Simulation summary

Ce(AsO4)Br [C2/m] was studied in r2SCAN meta-GGA, where its 4p orbital population per As atom (occupied states) equals 1.1, its centre of gravity of the occupied As 4p states with respect to the top of the valence band equals -5.75 eV, its 2p orbital population per O atom (occupied states) equals 4.8, its centre of gravity of the occupied O 2p states with respect to the top of the valence band equals -3.39 eV, its 4p orbital population per Br atom (occupied states) equals 5.2 and its centre of gravity of the occupied Br 4p states with respect to the top of the valence band equals -1.34 eV.
Within r²SCAN with HSE06 band edges, the point defect C_N in alpha-CaSiN2 (8c site (0.15, 0.72, 0.04)) is found to have a no. of unpaired electrons for defect charge +1 of 2, a no. of unpaired electrons for defect charge 0 of 1 and a no. of unpaired electrons for defect charge -1 of 0.00.
Within r2SCAN meta-GGA, NaZnSiO3(OH) [P212121] (remark: signs depend on the cell's orientation) is found to have a r52 Pockels coefficient of 0.05 pm/V, a r63 Pockels coefficient of -0.03 pm/V and a r41 Pockels coefficient of -0.01 pm/V.
I4/mmm NbPd3(001) on a Pnma sodium pentasulfide (011) substrate was studied in r²SCAN+rVV10, where its shortest interatomic distance across the interface equals 2.40 angstrom and its interface dipole Δ equals 0.39 eV.
Within r2SCAN meta-GGA, Y6GaAs2Se3 [C2/m] is found to have a color coordinate L* of 59, an a* coordinate in CIELAB color space of 4, a CIELAB b* (+ yellow, − blue) of -4 and a C*ab of 5.
Within SevenNet-0 (machine-learned potential), Z-phase NbCrN (+3% shear, axes [100] and [001]) is found to have a lowest optical phonon frequency at Γ (imaginary shown as negative) of 79.14 cm-1.
the (100) CaAuIn surface [Pnma] (3.6 Å thin film) was studied in HSE06 hybrid DFT, where its calculated Eg equals 0.00 eV.
Within r²SCAN+U, Ba4YFe3O12 [P-1] is found to have an EFG tensor eigenvalue Vzz for Y of -6.17 ×10²¹ V/m² and a quadrupole asymmetry parameter for yttrium of 0.19.